Computed values

Q: What does r2SCAN meta-GGA give for InNb$_{6}$Ti (Amm2) (1.5 GPa)?
A: The longest distance from Ti to its first shell of neighbours is 3.447 Å and the change in volume is -0.953 %.